First-principles data

r2SCAN gives ruthenium niobium oxide (RuNb2O6) in No. 136 a magnetic moment of 0.00 μB per formula unit.

WC gives FeNiSb in P-62m (remark: not the ground state) a magnetic moment of 2.04 μB per formula unit.

r²SCAN+U+rVV10 predicts that Rh2Ga2FeCu3O9 in No. 187 (remark: the magnetic order is undecided) has a magnetic moment of 0.00 μB per formula unit.

optB86b-vdW gives massicot (PbO) a magnetic moment of 0.00 μB per formula unit.

optB86b-vdW gives intermetallic Na2MgSn in No. 194 a magnetic moment of 0.00 μB per formula unit.

PBEsol gives intermetallic MnCo3Al2 in No. 123 (remark: other calculations of this phase find no net moment) a magnetic moment of 4.18 μB per formula unit.

r²SCAN+rVV10 predicts that Hf3TeSe5 in No. 157 has a magnetic moment of 0.00 μB per formula unit.

r2SCAN predicts that L12 Pb3La in No. 221 has a magnetic moment of 0.00 μB per formula unit.

HSEsol gives rubidium silver cadmium telluride (RbAgCdTe2) in No. 119 a magnetic moment of 0.00 μB per formula unit.

r2SCAN gives intermetallic TiCoCuGa in No. 216 a magnetic moment of 0.00 μB per formula unit.

PBEsol gives lithium iron germanide (LiFe6Ge4) in No. 166 (remark: doubtful; other calculations of this phase find no net moment) a magnetic moment of 9.20 μB per formula unit.

LDA (VWN) gives plutonium bromide (PuBr3) in No. 63 (remark: another spin order may be lower) a magnetic moment of 5.0 μB per formula unit.

LAK gives NiBaSe2O8 in No. 148 a magnetic moment of 2.00 μB per formula unit.

r²SCAN+rVV10 gives Ni5SbTe2 in No. 139 a magnetic moment of 0.00 μB per formula unit.

r²SCAN+U predicts that potassium silver nickel chloride (K2AgNiCl6) in No. 87 has a magnetic moment of 1.0 μB per formula unit.

r²SCAN+rVV10 gives intermetallic LaGaSn in No. 156 a magnetic moment of 0.00 μB per formula unit.